First-principles data

| Crystal | Symmetry | Case | Theory | Remark | Result | lab value |
|---|---|---|---|---|---|---|
| half-Heusler ZrPdSn | - | (111) plane strained biaxially by +2% | r²SCAN | - | lowest optical phonon at the zone centre (negative if imaginary) 163.2 cm⁻¹ | - |
| MgGa2TeO6 | C2/c | - | r²SCAN | - | highest polar longitudinal frequency 792 cm-1 | - |
| AgRhO2 | #194 | - | r²SCAN | - | nearest neighbours (Rh–O) 2.04 Å; nearest neighbours (Ag–O) 2.10 Å | - |
| scrutinyite (PbO2) | - | (010) surface, 2 O termination above Pb | r²SCAN | - | tensile surface stress averaged over directions 1.9 N/m | - |
| LiBaAlBi2 | I-4m2 | - | GGA-PBEsol | - | calculated band gap 0.0 eV | - |
| YNiBi2 | #129 | - | r²SCAN | - | electrons per atom (filled shells, Y 4d) 2.1; band centre from the Fermi level (filled shells, Y 4d) -2.47 eV; electrons per atom (filled shells, Ni 3d) 9.0; band centre from the Fermi level (filled shells, Ni 3d) -1.63 eV; electrons per atom (filled shells, Bi 6s) 1.7; band centre from the Fermi level (filled shells, Bi 6s) -11.26 eV | - |
| Dy2Cu(SO4)2(TeO3)2 | #2 | at a temperature of 300 K | r²SCAN | - | median free path (heat carriers) 21 nm; median speed (heat carriers) 2.4 km/s; median lifetime (heat carriers) 8.2 ps | - |
| ordered SrIn1.5Ga2.5 | #115 | - | r²SCAN | - | resistivity times mean free path along worst axis 78.9 ×10⁻¹⁶ Ω m² | - |
| Ni3RuGa4 | #123 | 99Ru Mössbauer effect | r²SCAN | - | isomer shift against Ru metal (Ru) -0.59 mm/s; quadrupole coupling (Ru) 0.27 mm/s; field gradient Vzz (Ru) 3.52 ×10²¹ V/m²; field gradient's asymmetry (Ru) 0.00 | - |
| Hf2Fe3Ge | #166 | - | r²SCAN | - | net magnetic moment 0.7 μB per atom | - |
| CsCu3Sc2S5 | Cmcm | - | HSE06 | - | calculated least direct gap 2.14 eV; calculated band gap with spin-orbit coupling 2.14 eV | - |
| CaPdP2O7 | #74 | nitrogen substituting for oxygen (N_O), 4e (0, 0.25, 0.66), under optimal growth conditions for forming this defect | r2SCAN with HSE06 band edges | further charges may be stable | formation energy with Fermi level at valence band top (charge -1) 4.54 eV | - |
| Y3MnO6 | #36 | - | r2SCAN+U | - | switching barrier upper bound 91.0 meV/atom | - |
| Mg4CeNdSi4 | I4/mmm | - | GGA-PBEsol | - | density 4.047 g/cm³; mean distance to the nearest neighbour 2.637 Å; lattice constant a 5.920 Å; lattice constant c 11.57 Å; mean distance from Ce to its 16 nearest neighbours 3.370 Å; mean distance from Nd to its 16 nearest neighbours 3.370 Å | - |
| VTa2SiC4 | #160 | - | GGA-PBEsol | - | volume 10 Å³ per atom | - |
| Y8Ge3Se3S | #166 | - | r2SCAN+rVV10 | - | formation energy -1.6 eV per atom | - |
| SrMoO3 | Imma | +2.25% shear strain between [100] and [001] | r2SCAN+SOC | doubtful | density of states within about 0.2 eV of the Fermi level 0.411 states/eV per atom | - |
| Ba2NCl | #166 | - | r2SCAN+rVV10 and r2SCAN | - | electron Frohlich coupling 2.59; electron polaron binding 106 meV; electron polaron mass 0.99 m_e; hole Frohlich coupling 4.93; hole polaron binding 208 meV; mean longitudinal polar phonon 39 meV | - |
| Au2In2SeS3 | C2 | - | HSE06 | - | calculated band gap 1.7 eV | - |
| Sr2ZnSbP | #11 | electron transport | HSE06 with spin–orbit coupling | - | Seebeck coefficient at 900 K (doping 1e+18 per cm³) -541 μV/K; Seebeck coefficient at 900 K (doping 1e+19 per cm³) -494 μV/K; Seebeck coefficient at 900 K (doping 1e+20 per cm³) -300 μV/K; Seebeck coefficient at 900 K (doping 1e+21 per cm³) -121 μV/K | - |
| 4H-SiC | #186 | carbon on the silicon site neighboring arsenic substituting for silicon (C_Si–As_Si) | HSE06 | at or just beyond a band edge in HSE06 | transition level above valence band (+1/-1) 3.15 eV; transition level below conduction band (+1/-1) -0.01 eV | - |
| Mn3Si | #223 | - | PBEsol+SOC | - | density of states within about 0.2 eV of the Fermi level 1.397 states/eV per atom; largest spin moment on one atom 0.553 μB; largest orbital moment on one atom, in size 0.009 μB | Mn3Si (Heusler type, Fm-3m): ordered moment 2 μB (for Mn, Mn I site, approximate) |
| orthorhombic CrB(010) contact to zinc-blende AlSb(100) | - | - | r2SCAN+rVV10 with HSE06 band edges | this method failed a lab check: a barrier's change between two metals on one substrate | electron barrier 0.85 eV; hole barrier 0.71 eV | - |
| Li2BaPtCl8 | #2 | - | r2SCAN+rVV10 shifted to the HSE06 gap | - | refractive index at long wavelengths 1.96; electronic permittivity 3.85; refractive index at 589 nm 2.06; birefringence at long wavelengths 0.072; birefringence at 589 nm 0.090; onset of direct absorption at 1 per μm 2.89 eV | - |
| AgNiPtO4 | Imma | - | r²SCAN | - | Curie temperature 79 K; mean field temperature 100 K; Curie Weiss temperature 100 K; magnon bandwidth 81 meV | - |
| perovskite GdScO3(100)/β-Ba2TiO4(10-1) | - | - | r2SCAN+rVV10 | - | work of separation 1.69 J/m²; shortest distance across 2.04 Å; interface dipole 1.27 eV | - |
| C20H20F4N8O10 | #2 | - | r2SCAN+rVV10 | - | electron mass (at 4° from c) 2.3 m_e; electron mass (at 10° from the normal to the ac plane) 10 m_e; electron mass (at 12° from a) 21 m_e | - |
| CsCr5S8 | #12 | - | HSE06 | - | calculated least direct gap 2.07 eV | - |
| Ba2LaAsO6 | #225 | - | r²SCAN | without LO-TO splitting | highest zone-center phonon frequency 742 cm⁻¹ | - |
| AgMgGaTe3 | #8 | - | HSE06 | - | calculated least direct gap 1.04 eV; calculated band gap with spin-orbit coupling 0.93 eV; density 5.06 g/cm³; energy above competing phases 27 meV/atom | - |
| ZrPdPb | P63/mmc | (10-11) surface | r²SCAN | perhaps lowered by a distortion | surface energy 1.1 J/m² | - |
| RbPaBr6 | #166 | - | vdW-DF-cx | - | calculated band gap 1.8 eV | - |